Na2MgGeO4 (Pc)
functional: DFT-r2SCAN
vib. entropy (50 K): 9.6 J/(mol K)
vib. entropy (100 K): 38.4 J/(mol K)
vib. entropy (200 K): 103.2 J/(mol K)
vib. entropy (298 K): 158.4 J/(mol K)
vib. entropy (600 K): 277.6 J/(mol K)
vib. entropy (1000 K): 374.4 J/(mol K)

orthorhombic Cs2WO4 (Pnma)
functional: DFT-r2SCAN
vib. entropy (50 K): 62.3 J/(mol K)
vib. entropy (100 K): 123.9 J/(mol K)
vib. entropy (200 K): 203.7 J/(mol K)
vib. entropy (298 K): 258.3 J/(mol K)
vib. entropy (600 K): 365.4 J/(mol K)
vib. entropy (1000 K): 450.8 J/(mol K)

monoclinic Ag2HgSnTe3S (Cm)
functional: r2SCAN+rVV10
vib. entropy (50 K): 96.0 J/(mol K)
vib. entropy (100 K): 188.0 J/(mol K)
vib. entropy (200 K): 308.0 J/(mol K)
vib. entropy (298 K): 384.0 J/(mol K)
vib. entropy (600 K): 520.8 J/(mol K)
vib. entropy (1000 K): 622.4 J/(mol K)

monoclinic MgCoP4O12 (C2/c)
functional: r2SCAN+U
vib. entropy (50 K): 14 J/(mol K)
vib. entropy (100 K): 61 J/(mol K)
vib. entropy (200 K): 171 J/(mol K)
vib. entropy (298 K): 270 J/(mol K)
vib. entropy (600 K): 504 J/(mol K)
vib. entropy (1000 K): 709 J/(mol K)